CsAgThS3 (Cmcm), temperature: 300 / Boltzmann equation in the hybrid HSE06 / mean phonon thermal conductivity at room temperature from Boltzmann transport with the HSE06 hybrid functional: 1.52 W m-1 K-1 / HSE06-BTE phonon thermal conductivity at room temperature, minimised over all directions: 0.45 W m-1 K-1 / HSE06 Boltzmann-transport lattice thermal conductivity anisotropy (highest/lowest direction) at room temperature: 5.80 / HSE06-BTE average phonon linewidth normalized by frequency at room temperature: 2.74 % / relative weight of the Wigner coherence term in κ_lat at room temperature (BTE with the HSE06 hybrid functional): 6.30 %
AlSiCN (R3m), temperature: 300, grain: 20 / Boltzmann equation in the hybrid HSE06 / mean phonon thermal conductivity at room temperature from Boltzmann transport with the HSE06 hybrid functional: 264.20 W m-1 K-1 / HSE06-BTE phonon thermal conductivity at room temperature, minimised over all directions: 227.42 W m-1 K-1 / HSE06 Boltzmann-transport lattice thermal conductivity anisotropy (highest/lowest direction) at room temperature: 1.24 / HSE06-BTE average phonon linewidth normalized by frequency at room temperature: 0.16 % / relative weight of the Wigner coherence term in κ_lat at room temperature (BTE with the HSE06 hybrid functional): 0.22 % / average lattice thermal conductivity at room temperature for a grain size of 20 nm (HSE06): 32.4 W m-1 K-1